hybrid DFT (HSE06) run on Cs3NbO4 (Imm2, orthorhombic) finished: volume of the conventional unit cell (16 atoms) = 432.0 Å³
PBE+D4 run on Cs2NaBiF6 (P4/mmm, tetragonal) finished: cell volume = 212.1 Å³, number of formula units Z = 1